Calculated properties

TlSr2Cu2AmO7 (space group Pmm2, #25) by r²SCAN+U -> cell volume 178.0 Å³, number of formula units Z 1
AuCuSn2 (space group P-3m1, #164) by SevenNet-0 (machine-learned potential) -> cell volume 85.16 Å³, number of atoms in the cell 4
monoclinic InSe by PBE+D3(BJ) -> cell volume (8 atoms) 207.3 Å³
VAu2N (space group Imm2, #44) by DFT-r2SCAN -> cell volume (Z = 10) 523.6 Å³
BaAl2ZrO6 (space group P4/mmm) by PW91 -> cell volume (10 atoms) 107.8 Å³
Ta2O5 (space group C2/m, #12) by AM05 (remark: doubtful: it relaxed to a cell whose proportions differ from the given one's by over 8%) -> cell volume 238.0 Å³, number of formula units Z 2
YTi2Ir3 (space group P4/mmm, #123) by DFT-r2SCAN -> cell volume (6 atoms) 98.94 Å³, volume per atom 16.49 Å³
CdSe (space group R3m, #160) by PET-OMat-S (machine-learned potential) -> cell volume (hexagonal axes) 896.9 Å³, number of atoms in the cell 30, volume per atom 29.90 Å³
β-HfMo2O8 by SevenNet-0 (machine-learned potential) -> cell volume (Z = 4) 591.3 Å³
Pb2Cd3STe4 (space group R3m, #160) by rev-vdW-DF2 -> cell volume (hexagonal axes, 30 atoms) 1161 Å³
ordered Ge0.4Si0.6 (space group Imm2, #44) by optB88-vdW -> cell volume 435.5 Å³, number of atoms in the cell 20
CeS2 (space group Fm-3m) by SevenNet-0 (machine-learned potential) -> cell volume (Z = 4) 282.7 Å³